Crystal; Symmetry; Theory; Result
B2 RuTi; -; r²SCAN; resistivity ρ at 300 K 5.3 μΩ·cm
Sn2In4AuAg2; I4/mmm; r²SCAN; enthalpy of formation -0.08 eV per atom
EuOCl; P4/nmm; GGA-PBEsol; f-electron excitation energy to the unoccupied bands in the Hubbard-I approximation 8.0 eV
BeLiN; P4/nmm; r2SCAN, of the electrons alone, at long wavelengths; index of refraction (n) 2.030